DFT results

When BaPt₂O₆(101̄2) (P3̄1m) (terminated by O over Pt) is calculated with r2SCAN, the surface energy is 0.88 J/m².
We ran r2SCAN on the (001) surface of ZrRh4Zn2Ga (P4/mmm) (ending in half a plane of ZnGa over 2 Rh) and found that its surface energy is 2.22 J/m².
When orthorhombic MgSnN₂(110) is calculated with r2SCAN (remark: may be polar), the surface energy is 1.84 J/m².
We ran r2SCAN on RbAsOF₂(101) (P2₁2₁2₁) and found that its surface energy is 0.19 J/m².
When Cs₈AlO₄(001) (I4̄2m) is calculated with r2SCAN (remark: perhaps lowered by a distortion), the surface energy is 0.05 J/m².
We ran PBEsol on Hf₄NiGa(201) (P4/mcc) (spin-restricted) and found that its surface energy is 2.14 J/m².
When the (110) surface of IrPtNi3Al5 (P4mm) (6.2 Å film) is calculated with r2SCAN, the surface energy is 1.71 J/m².
When Sn₄OF₆(010) (P2₁2₁2₁) (10.7 Å thick film) is calculated with SevenNet-l3i5 (machine-learned potential), the surface energy is 0.10 J/m².
When Ag₄Zn₃(001) (I4/mmm) is calculated with r2SCAN, the surface energy is 0.98 J/m².
When LaZnAl(110) (C2/m) (7.9 Å thick film) is calculated with BLYP (remark: doubtful: it includes the strain energy of another functional's geometry), the surface energy is 1.11 J/m².
When PtPb₂(331) (Fm3̄m) is calculated with r2SCAN, the surface energy is 0.49 J/m².
When the (110) surface of beta-PbO2 (P42/mnm) (7.1 Å film) is calculated with optB86b-vdW (remark: doubtful: it includes the strain energy of another functional's geometry), the surface energy is 0.86 J/m².
When TlMnSbI₆(112̄0) (P312) (11.3 Å thick film) is calculated with HSE06, the surface energy is 0.09 J/m².
We ran r2SCAN on SmRu₂Si₂(001) (I4/mmm) (another cut of the same face) and found that its surface energy is 1.63 J/m².
We ran r2SCAN on a (130)-oriented surface of AgSnO(PO₄) (C2/c) (terminated by 2 O over 2 O and O) and found that its surface energy is 1.05 J/m².
When Mo₂F(011̄4) (P3̄m1) is calculated with r2SCAN (remark: perhaps lowered by a distortion), the surface energy is 0.37 J/m².
When KCeS₂(101̄4) (R3̄m) is calculated with r2SCAN, the surface energy is 0.41 J/m².
When the (101) surface of CuPdRhS4 (Imma) (ending in half a plane of Rh over Cu) is calculated with r2SCAN, the surface energy is 0.92 J/m².
When tetragonal Gd₂Mo₃O₁₂(201) (terminated by O (out of 3 O) over O, O, Gd, 2 O (out of 3 O) and O) is calculated with r2SCAN, the surface energy is 0.46 J/m².
We ran r2SCAN+rVV10 on TaTe₄(100) (P4/mcc) (terminated by Te over Te and Ta) and found that its surface energy is 0.24 J/m².
When MgHfS₂(202̄1) (P6₃/mmc) is calculated with r2SCAN (remark: may be polar), the surface energy is 0.99 J/m².
When Cu₂AuGa(010) (Pmmn) (terminated by a half layer of Cu over AuGa) is calculated with r2SCAN, the surface energy is 1.11 J/m².
We ran PBEsol on MgAl₂GeO₆(110) (C2/c) (12.5 Å thick film) and found that its surface energy is 1.03 J/m².
When Cu₅Al₉TiS₂₀(011̄2) (R3̄m) is calculated with r2SCAN, the surface energy is 0.73 J/m².
We ran r2SCAN+rVV10 on the (013) surface of Tl2WO4 (P212121) and found that its surface energy is 0.37 J/m².
When ScHf(202̄3) (P6̄m2) is calculated with r2SCAN, the surface energy is 1.64 J/m².
We ran PBEsol on YbHg(110) (Pm3̄m) (13.0 Å thick film) and found that its surface energy is 0.88 J/m².
When As₄S₃(031) (Pnma) is calculated with r2SCAN+rVV10, the surface energy is 0.16 J/m².
We ran r2SCAN on the (100) surface of LaCuOS (P4/nmm) (ending in LaCuOS over LaCuOS) and found that its surface energy is 0.83 J/m².
When CuNbO₃(010) (C2/m) is calculated with r2SCAN, the surface energy is 0.81 J/m².
When Zr₆Ga₂Al(101̄0) (P6̄2m) (6.5 Å thick film) is calculated with r2SCAN, the surface energy is 1.96 J/m².
We ran r2SCAN on Fe₅Pd(131) (Cmmm) and found that its surface energy is 2.17 J/m².